Calculated properties

[harmonic phonons (r2SCAN+U, with PBEsol+U's Born charges)] O3-type sodium chromite (NaCrO2): largest imaginary phonon frequency (r2SCAN+U, reported as negative, 0 if none) = 0 cm⁻¹, maximum phonon frequency ω_max calculated with r²SCAN+U = 656 cm⁻¹, ⟨ωph⟩ (r2SCAN+U) = 372 cm⁻¹, r2SCAN+U top-to-bottom frequency ratio of the first phonon gap (1 if gapless) = 1.08, zero-point energy (r2SCAN+U) = 69.1 meV per atom, r2SCAN+U vibrational entropy S_vib at 298 K = 63.6 J/(mol K); vs experimental value: standard entropy 83.3 J/(mol K) (298 K)
[harmonic phonons (r2SCAN+U, with PBEsol+U's Born charges)] CrLi2O2F (P-3m1): largest imaginary phonon frequency (r2SCAN+U, reported as negative, 0 if none) = 0 cm⁻¹, maximum phonon frequency ω_max calculated with r²SCAN+U = 699 cm⁻¹, ⟨ωph⟩ (r2SCAN+U) = 376 cm⁻¹, r2SCAN+U top-to-bottom frequency ratio of the first phonon gap (1 if gapless) = 1, zero-point energy (r2SCAN+U) = 69.9 meV per atom, r2SCAN+U vibrational entropy S_vib at 298 K = 92.4 J/(mol K)